DFT (r2SCAN) predicts that ordered Mg1.5Zn0.5YSi2 in No. 69 has a mean nearest-neighbour (NN) distance of zinc for a coordination number of 8 of 2.784 angstrom. DFT (r2SCAN) gives orthorhombic Sr2Si a dimensionless Fröhlich coupling strength for electrons of 0.516, an Eb (electron polaron) of 13 meV, a conduction-band polaron mass of 0.28 m₀, a hole–LO-phonon Fröhlich coupling αh of 0.688, a binding energy of the hole polaron of 18 meV and a polaron mass for holes of 0.44 m₀. DFT (r2SCAN) predicts that a neutral silicon-on-manganese antisite (site 1 of 3) in Mn5Co6Si in No. 71 (24-site supercell) has an avg. 1NN radial relaxation around the defect (+ outward, − inward) of -0.040 angstrom and a displacement d_max of the most displaced host atom of 0.060 angstrom. DFT (r2SCAN) predicts that Sc3Zn2Sn in No. 65 has a spectral width of the indefinite-permittivity range of 0.00 eV and an average imaginary part of the interband relative permittivity (800–2500 nm) of 26.